First-principles data

F₅KNaNbO (space group P4/nmm) | r²SCAN | E(VB) − E(VB−1) 0.00 eV
Cl₂CsF₂Rb (space group I4mm) | r²SCAN | E(VB) − E(VB−1) 0.00 eV
SnAs4Te7 (space group P-3m1) | r2SCAN+rVV10 | E(VB) − E(VB−1) 0.20 eV
PaPtRbS₃ (space group Cmcm) | r2SCAN+rVV10 | E(VB) − E(VB−1) 0.00 eV
Li₂NaO₆Rh₃ (space group C2/m) | r²SCAN | E(VB) − E(VB−1) 0.06 eV
F₇K₃N₂O₆Sb₂ (space group C2/m) | r²SCAN | E(VB) − E(VB−1) 0.04 eV
AsCl₆HgK (space group P312) | r2SCAN+rVV10 | E(VB) − E(VB−1) 0.36 eV
C₂₆H₃₂B₂N₂P₂ (space group P1̄) | r2SCAN+rVV10 | E(VB) − E(VB−1) 0.00 eV
strontium stannate (space group C2/c) | r²SCAN | E(VB) − E(VB−1) 0.01 eV
CH7N7O4 (space group Pc) | r2SCAN+rVV10 | E(VB) − E(VB−1) 0.00 eV
AlAs₃In₂ (space group I4̄m2) | r2SCAN+rVV10 | E(VB) − E(VB−1) 0.00 eV
Br₄KNa₃ (space group Cmmm) | r2SCAN+rVV10 | E(VB) − E(VB−1) 0.00 eV
KScSeTe (space group R3m) | r2SCAN+rVV10 | E(VB) − E(VB−1) 0.00 eV
CsSe₄Tl₂V (space group I4̄2m) | r2SCAN+rVV10 | E(VB) − E(VB−1) 0.08 eV
AlCl₆In₂K (space group P3̄m1) | r2SCAN+rVV10 | E(VB) − E(VB−1) 0.00 eV
C20H22N8Pd (space group P-1) | r2SCAN+rVV10 | E(VB) − E(VB−1) 0.39 eV
Sr3(Se2O5)(SeO3)Cl2 (space group Pnma) | r²SCAN | E(VB) − E(VB−1) 0.00 eV
N₂O₁₄S₃ (space group Cc) | r2SCAN+rVV10 | E(VB) − E(VB−1) 0.00 eV
Cl₈CsH₂Sb (space group P1̄) | r2SCAN+rVV10 | E(VB) − E(VB−1) 0.04 eV
BaO₃Sn₂ (space group Pnn2) | r²SCAN | E(VB) − E(VB−1) 0.61 eV
Pd₃Rb₂S₄ (space group Fddd) | r²SCAN | E(VB) − E(VB−1) 0.00 eV
Zr3N4 (space group Fd-3m) | r²SCAN | E(VB) − E(VB−1) 0.00 eV
C₈H₁₄K₂O₁₂ (space group P2₁/c) | r2SCAN+rVV10 | E(VB) − E(VB−1) 0.00 eV
copper silver selenide (space group Cm) | r²SCAN | E(VB) − E(VB−1) 0.28 eV
HO₅PrS (space group P2₁/c) | r²SCAN | E(VB) − E(VB−1) 0.00 eV
cubic lead scandium tantalate (space group Fm3̄m) | r²SCAN | E(VB) − E(VB−1) 0.02 eV
Au₄P₁₀Pb (space group R3m) | r²SCAN | E(VB) − E(VB−1) 0.15 eV
Ba₃GeSe₅ (space group Pnma) | r2SCAN+rVV10 | E(VB) − E(VB−1) 0.00 eV
C8H8ClN3O5Ru (space group P-1) | r2SCAN+rVV10 | E(VB) − E(VB−1) 0.16 eV
Sb₃ScSr₃ (space group P2₁/c) | r2SCAN+rVV10 | E(VB) − E(VB−1) 0.00 eV
Na2Mg(PO4)F (space group Pbcn) | r²SCAN | E(VB) − E(VB−1) 0.00 eV
O₂SSr₂TeZn₂ (space group P3m1) | r²SCAN | E(VB) − E(VB−1) 0.00 eV